Simulation summary

ordered Mg$_{0.375}$Cd$_{0.25}$Zn$_{0.375}$O in No. 8 | SevenNet-0 (machine-learned potential) | unit cell volume (32 atoms) 429.7 Å³
SrSc$_{2}$NbO$_{6}$ in No. 155 | PBEsol | unit cell volume (hexagonal axes, 30 atoms) 377.3 Å³
Ca$_{2}$Al$_{2}$S$_{2}$Se$_{3}$ in No. 164 | HSE06+D3 | unit cell volume 223.3 Å³ | number of formula units Z 1
Na$_{2}$CuCoF$_{6}$ in No. 14 | r2SCAN | unit cell volume 226.6 Å³ | number of formula units Z 2 | volume per atom 11.33 Å³
plumbous oxide in No. 194 | B1WC | unit cell volume 67.60 Å³ | number of formula units Z 2 | volume per atom 16.90 Å³
YScAl$_{2}$N$_{4}$ in No. 65 | MACE-MPA-0 (machine-learned potential) | unit cell volume 178.6 Å³ | number of atoms in the cell 16
GeBi2Te4 in C2/m | rev-vdW-DF2 | unit cell volume (14 atoms) 455.8 Å³ | volume per atom 32.56 Å³
Zr2ON2 in Ibca | r2SCAN+rVV10 | unit cell volume 1036 Å³ | number of formula units Z 16
Tl$_{2}$PdF$_{6}$ in No. 225 | r2SCAN | unit cell volume 624.2 Å³ | number of formula units Z 4
Hf$_{3}$Ag$_{2}$AuZn$_{6}$ in No. 71 | HSE06 | unit cell volume (24 atoms) 399.8 Å³
Rb$_{2}$NaPaSe$_{4}$ in No. 10 | r2SCAN+rVV10 | unit cell volume (Z = 1) 247.6 Å³
K$_{4}$MnMo$_{4}$O$_{15}$ in No. 147 | r2SCAN+U | unit cell volume 761.3 Å³ | number of formula units Z 2
Li$_{2}$NaBi in No. 225 | PBE | unit cell volume 347.1 Å³ | number of atoms in the cell 16
In$_{3}$AlN$_{3}$P in No. 8 | HSE06 | unit cell volume 257.5 Å³ | number of atoms in the cell 16
β-MgMoO4 in C2/m | rVV10 | unit cell volume (Z = 8) 659.5 Å³ | volume per atom 13.74 Å³
dititanium carbide in No. 166 | r2SCAN | unit cell volume (hexagonal axes, Z = 3) 119.0 Å³